HfZrC (space group C2/m) / r2SCAN, for its lowest face / surface energy: 1.72 J/m² / work function: 4.50 eV
Rb11Al10Si10 (space group I4/m) / r2SCAN+rVV10, for its lowest face / surface energy: 0.07 J/m²